Simulation summary

| Crystal | Symmetry | Functional | Result |
|---|---|---|---|
| Al2O6Sr3 | I4/mmm | TM | unit-cell volume (Z = 2) 284.7 Å³; volume per atom 12.94 Å³ |
| Pb3ZnS3Te | R3m | PET-MAD-S 1.6 (machine-learned potential) | cell volume (hexagonal axes) 698.1 Å³; number of atoms in the cell 24 |